Computed values

formula, space group, case, theory, result
AgLiCdSiS4, I-4, -, MACE-MPA-0 (machine-learned potential), lowest zone-centre optic mode frequency (negative when imaginary) 45.38 cm⁻¹
D022 NbAl₃, "I4/mmm, No. 139", -, PET-OMat-S (machine-learned potential), lowest zone-centre optic mode frequency (negative when imaginary) 175.7 cm⁻¹
intermetallic CoNi₂Ga, "P4/mmm, No. 123", -3% uniaxial strain along [001], DFT (r2SCAN), lowest zone-centre optic mode frequency (negative when imaginary) 178.0 cm⁻¹
actinium zinc vanadium nitride (AcZn₂VN₄), "I-42m, No. 121", +2% uniaxial strain along [001], DFT (PBEsol), "lowest zone-centre optic mode frequency (negative when imaginary) 131.7 cm⁻¹; orientationally averaged electronic relative permittivity ε_r,∞ 9.262; polarization-averaged long-wavelength refractive index 3.043"
ScTaAl4, F-43m, -, PET-OMat-S (machine-learned potential), lowest zone-centre optic mode frequency (negative when imaginary) 126.2 cm⁻¹
Zr4Si2CN, P-3m1, -, hybrid DFT (HSE06), lowest zone-centre optic mode frequency (negative when imaginary) 88.33 cm⁻¹
LaIr, R-3m, -, DFT (PBEsol), lowest zone-centre optic mode frequency (negative when imaginary) 59.96 cm⁻¹
TaNi5, Cmmm, -2.25% biaxial strain in the (001) plane, DFT (r2SCAN), lowest zone-centre optic mode frequency (negative when imaginary) 148.2 cm⁻¹
1T-PtS₂, -, +3% biaxial strain in the (10-10) plane, rVV10, lowest zone-centre optic mode frequency (negative when imaginary) 261.4 cm⁻¹
intermetallic Mo₆RuNi, "Pm-3, No. 200", -, MACE-MPA-0 (machine-learned potential), lowest zone-centre optic mode frequency (negative when imaginary) 68.55 cm⁻¹
Al3BN4, P-43m, at 4.5 GPa, DFT (PBEsol), "lowest zone-centre optic mode frequency (negative when imaginary) 331.8 cm⁻¹; orientationally averaged electronic relative permittivity ε_r,∞ 4.861; polarization-averaged long-wavelength refractive index 2.205; optical anisotropy Δn (n_e − n_o) 0.000"
Y3ScO, Pm-3m, -, HISS, lowest zone-centre optic mode frequency (negative when imaginary) 146.3 cm⁻¹